DFT results

Compound & Symmetry & Functional & Result \\
\hline
Ba4Ce3O10 & I4/mmm, no. 139 & r2SCAN & mass density 6.09 g/cc \\
amorphous Ge35Si16Se34.3Te14.7 & - & a learned potential & ρ 4.324 g/cc; number density (ρN) 34.369 atoms/nm³; MCN 3.048 \\
Ba2HfReN5 & I4/mmm, no. 139 & r2SCAN & mass density 7.83 g/cc; energy above the lowest-energy combination of other phases -53 meV/atom; cohesive energy 5.82 eV/atom \\
MnCo2As & Fm-3m & r2SCAN & mass density 8.72 g/cc; energy above the lowest-energy combination of other phases 60 meV/atom; cohesive energy 4.08 eV/atom; DOS at the Fermi level 0.28 per eV per atom \\